## Fe9Ga (P4/m), (211) surface
r2SCAN results
WF: 4.02 eV

## Mn2AlC (P63/mmc), (10-10) surface, ending in Al (out of Mn2Al) over 2 Mn (out of Mn2Al) and 2 C
r2SCAN results
WF: 4.44 eV